Calculated properties

Sc1 Sn2 (I4_1/amd, tetragonal) by r2SCAN meta-GGA → permittivity at 633 nm (ε1) -5.0, permittivity at 633 nm (ε2) 24
Cu6In9W5O20 (P-1), no spin by r2SCAN meta-GGA → density 8.18 g/cm³, cohesive energy 5.04 eV/atom, states at Fermi level 0.07 per eV per atom
As2 Ba1 P1 (C2/m, monoclinic) by DFT (PBEsol) (remark: without LO-TO splitting) → top optical phonon 422 cm⁻¹
Ba2 O6 Re1 Tm1 (Fm-3m, cubic) by r2SCAN meta-GGA (remark: 4f moments left out) → log moment slope with log volume 0.07, hydrostatic bulk modulus 161 GPa
In substituting for Si at the ZrSi(001)/Si(111) interface, 1.95·10¹⁴ at./cm² by HSE06 hybrid DFT (remark: an idealized interface; the same calculation in r2SCAN failed its lab check) → electron barrier 0.68 eV, hole barrier 0.47 eV
Ca1 Fe1 H8 Mg2 (P-3m1, trigonal) by r2SCAN meta-GGA → shear modulus 51.3 GPa, Young's modulus 120 GPa, Poisson ratio 0.17, density 2.42 g/cm³, hydrostatic bulk modulus 59.2 GPa, universal anisotropy index 0.06
calcite-type CrBO3 by r2SCAN + spin-orbit coupling → spin magnetisation 0.81 T
Mg8 O16 Si3 Ti1 (Pm, monoclinic) by r2SCAN meta-GGA → hole mass (harmonic mean over directions) 2.126 m_e, median energy of the optical transitions 12.06 eV
O18 Os7 Ra2 (P-1, triclinic) by r2SCAN meta-GGA → net spin moment (with spin-orbit coupling) 0.74 μB per formula unit
Ba3 Bi1 I3 (Pm-3m, cubic) by r2SCAN+rVV10 → energy above hull 22 meV/atom, cohesive energy 3.72 eV/atom, density 4.82 g/cm³, formation energy with spin-orbit coupling -1.763 eV/atom
Co2 Sn1 Y2 (C2/c, monoclinic) by r2SCAN meta-GGA → nearest neighbours (Co–Co) 2.20 Å, nearest neighbours (Co–Sn) 2.68 Å, nearest neighbours (Y–Co) 2.93 Å
Te-In glass (19 at.% In, balance Te) by r2SCAN+rVV10 → density 5.745 g/cm³, mean coordination 2.819, mean bond length 2.870 Å
Pd1 Rh1 Sn6 (C2/m, monoclinic) by r2SCAN meta-GGA → unscreened plasma energy of free electrons 4.19 eV, lowest plasmon 13.62 eV, plasmonic quality −ε1/ε2 at 633 nm 0.49, sunlight absorbed by an opaque piece 30 %, daylight through a 10 nm film 19 %, width of hyperbolic range 0.00 eV
As1 In4 P3 (Amm2, orthorhombic), gap: HSE06, wavelength: 589, thickness: 500 by r2SCAN with independent particles and HSE06's gap → spread of the onset of absorption between polarisations 0.03 eV, absorption coefficient at 589 nm 6.39 per μm, limiting solar efficiency of a film 500 nm thick 29.5 %, electronic permittivity by independent particles 9.71
Ag4 Sr3 Zn2 (C2/m, monoclinic) by r2SCAN meta-GGA → field gradient Vzz (Zn) 6.22 ×10²¹ V/m², field gradient's asymmetry (Zn) 0.01, quadrupole coupling size (Zn) 18.4 MHz, highest NQR line (Zn) 5.51 MHz
As2 In6 P3 Sb1 (P1, triclinic) by r2SCAN meta-GGA → lattice constant a 6.071 Å, lattice constant b 7.449 Å, lattice constant c 8.609 Å
Sc2O2Se (Fddd) by r2SCAN meta-GGA → energy above hull 45 meV/atom, cohesive energy 6.44 eV/atom, density 4.60 g/cm³
La1 O24 Y15 (C2, monoclinic), negative charge carriers (e⁻) by r2SCAN + spin-orbit coupling → Seebeck coefficient at 600 K (doping 1e+18 per cm³) -515 μV/K, Seebeck coefficient at 600 K (doping 1e+19 per cm³) -319 μV/K, Seebeck coefficient at 600 K (doping 1e+20 per cm³) -140 μV/K, Seebeck coefficient at 600 K (doping 1e+21 per cm³) -14 μV/K
AgPbMn2Cl8 (P-1) by r2SCAN+U+rVV10 → states at Fermi level with spin-orbit coupling 0.32 per eV per atom
Cd2 Sn2 Sr1 (I4/mmm, tetragonal) by DFT-LDA → lowest optical phonon at the zone centre (negative if imaginary) -45.86 cm⁻¹
Cu2 Hf1 Sc1 Sn2 (P3m1, trigonal) by r2SCAN meta-GGA → states at Fermi level with spin-orbit coupling 0.38 per eV per atom
In0.5Y0.5Te (Fm-3m), random alloy by r2SCAN+rVV10 → mixing energy -106.1 meV/atom, interaction parameter -0.849 eV per shared site, density 5.84 g/cm³, volume above Vegard's law 11.5 %
NaPaF5 (C2/c) by HSE06 hybrid DFT → sizes of the largest moments within atomic spheres (Pa) 0.77 μB
Ra1 S2 (C2/c, monoclinic) by DFT (PBEsol) → static permittivity 10.0
amorphous Si57C43 at 2.589 g/cm³ by r2SCAN+rVV10 (remark: a learned potential made the glass; this method failed its lab check; its conductivities tend to be low) → Allen-Feldman thermal conductivity (600 K) 1.26 W/(m K)
Ag1 B1 S2 (R3c, rhombohedral), hydrogen interstitial (H(i)) by HSE06 hybrid DFT → transition level above valence band (+1/-1) 1.21 eV, transition level below conduction band (+1/-1) 1.83 eV
Os1 Rh8 Ru1 (P2/m, monoclinic) by PET-OMAD-S (machine-learned potential) → volume 13.5 Å³ per atom
As1 Be1 Cu1 O4 (I-4, tetragonal) by r2SCAN meta-GGA → quadrupole coupling size (Be) 0.064 MHz, highest NQR line (Be) 0.032 MHz, field gradient Vzz (As) 0.53 ×10²¹ V/m², field gradient's asymmetry (As) 0.00, quadrupole coupling size (As) 3.96 MHz, highest NQR line (As) 1.98 MHz
As1 Ru1 V1 (F-43m, cubic) by r2SCAN meta-GGA → mean electron mass 0.54 electron masses
Fe2 Ge1 La1 P1 (I4mm, tetragonal) by r2SCAN meta-GGA → electrons per atom (filled shells, La 5d) 2.3, band centre from the Fermi level (filled shells, La 5d) -2.89 eV, electrons per atom (filled shells, La 4f) 0.2, band centre from the Fermi level (filled shells, La 4f) -1.94 eV, electrons per atom (filled shells, Fe 3d) 6.8, band centre from the Fermi level (filled shells, Fe 3d) -2.55 eV
Br2 Cl1 Tb1 (C2/m, monoclinic) by r2SCAN+rVV10 → electron mass within layers 1.2 m_e, electron density of states mass 2.7 m_e, effective density of conduction states at 300 K 1.1e+20 per cm³, distance to the next conduction band 0.06 eV, hole mass 1.9 m_e, hole mass within layers 2.8 m_e
NbV2Si6 (C222) by r2SCAN meta-GGA → shear modulus 154 GPa, Young's modulus 362 GPa, Poisson ratio 0.17, density 5.06 g/cm³, hydrostatic bulk modulus 184 GPa, universal anisotropy index 0.05